r²SCAN gives the neutral Vac_In defect in Pd2In3 intermetallic (P-3m1) (Wyckoff 2d, x = 1/3, y = 2/3, z = 0.64, indium-rich growth) a unrelaxed formation energy of 2.02 eV and a change of net moment of 0.0 μB.
r2SCAN+rVV10 gives olivine-type CaYbInS4 an electrons per atom (filled shells, Yb 5d) of 1.9, an electrons per atom (filled shells, Yb 4f) of 13.2, a band centre from the valence band top (filled shells, Yb 4f) of -1.58 eV, an electrons per atom (filled shells, In 5s) of 0.9, a band centre from the valence band top (filled shells, In 5s) of -5.98 eV and an electrons per atom (filled shells, In 5p) of 1.5.